DFT results

Formula; Symmetry; Functional; Remark; Result
Al₃B₅C; Amm2, orthorhombic; GGA-PBE; -; unit-cell volume (Z = 2) 156.7 Å³
NaBaYWO₆; F4̄3m, cubic; HSE; -; unit-cell volume (Z = 4) 568.0 Å³
TaTiN; P4/nmm, tetragonal; OFR2; -; unit-cell volume (Z = 2) 75.07 Å³
Ca2Co3Au; R-3m; PET-OMat-S (machine-learned potential); -; unit-cell volume (hexagonal axes, 18 atoms) 306.3 Å³
Li₈Sb₂Te; Immm, orthorhombic; r²SCAN; -; unit-cell volume (22 atoms) 422.8 Å³
Ta₄Mo₃; P6/mmm, hexagonal; DFT-LDA; -; "unit-cell volume 117.2 Å³; number of formula units Z 1; volume per atom 16.75 Å³"
V4Mo3Ir; P4/mmm; OFR2; -; unit-cell volume (Z = 1) 112.1 Å³
Pt4ZnCuAl2; Cmmm; HSE; -; unit-cell volume (Z = 2) 223.9 Å³
NiMn₂TeO₆; R3, rhombohedral; r2SCAN+U; -; unit-cell volume (hexagonal axes, 30 atoms) 340.2 Å³
HgGa₄P₄Te; R3m, rhombohedral; HSE; -; "unit-cell volume (hexagonal axes) 681.4 Å³; number of formula units Z 3"
LiPaO₃; R3̄m, rhombohedral; r2SCAN+rVV10; -; "unit-cell volume (hexagonal axes, 30 atoms) 369.0 Å³; volume per atom 12.30 Å³"
Pb2Ta2O7; Cmc21; r2SCAN+rVV10; -; "unit-cell volume 611.6 Å³; number of atoms in the cell 44"
Ti₂CoIn; P1̄, triclinic; GGA-PBEsol; -; "unit-cell volume (Z = 2) 130.4 Å³; volume per atom 16.30 Å³"
Nb₂Cu₃Al; P6₃/mmc, hexagonal; GGA-PBEsol; -; "unit-cell volume 165.7 Å³; number of atoms in the cell 12"
Ti₈GaC₄; I4/m, tetragonal; r²SCAN; -; "unit-cell volume 347.2 Å³; number of formula units Z 2; volume per atom 13.35 Å³"
Ba₃CaSi₂; P2₁/m, monoclinic; optB86b-vdW; -; "unit-cell volume 412.0 Å³; number of formula units Z 2"
MgFe₅O₈; Imm2, orthorhombic; PBE+U; -; unit-cell volume (28 atoms) 315.0 Å³
La6InPbGe; P-6; HSE; -; "unit-cell volume 295.5 Å³; number of atoms in the cell 9"
stishovite (SiO₂); P4₂/mnm, tetragonal; DFT-LDA; -; "unit-cell volume 45.94 Å³; number of atoms in the cell 6"
VAsO₅; P2₁/c, monoclinic; PBE+U; -; "unit-cell volume (Z = 4) 388.6 Å³; volume per atom 13.88 Å³"
CsRbPb2Cl6; Pmn21; rMS-RPBEl; doubtful: it relaxed to a cell whose proportions differ from the given one's by over 8%; "unit-cell volume 760.0 Å³; number of formula units Z 2"
Li₂MgZnAs₂; P4̄m2, tetragonal; r²SCAN; -; "unit-cell volume 110.2 Å³; number of formula units Z 1"
SrOs₂P₂; I4/mmm, tetragonal; GGA-PBE; -; unit-cell volume (Z = 2) 189.0 Å³
WSeTe; P3m1, trigonal; rev-vdW-DF2; -; "unit-cell volume 207.9 Å³; number of formula units Z 3"